Calculated properties

r2SCAN with HSE06 band edges run on luzonite-type InGa3P4 in P-43m, P vacancy finished: (3+/1+) level relative to the valence band maximum = 0.03 eV, (3+/1+) level's depth below the conduction band minimum = 2.01 eV, (1+/0) level relative to the valence band maximum = 1.00 eV, (1+/0) level's depth below the conduction band minimum = 1.04 eV, (0/1-) level relative to the valence band maximum = 1.22 eV, (0/1-) level's depth below the conduction band minimum = 0.82 eV
hybrid DFT (HSE06) run on 2H-MoS2 in P63/mmc, N on S's site next to a vacancy of Mo (remark: N_S–v_Mo(-1) can rearrange into a lower defect; N_S–v_Mo can rearrange into a lower defect) finished: E_b for N_S^0 + Vac_Mo^1- ⇌ (N_S–Vac_Mo)^1- (energy released on pairing) = 0.53 eV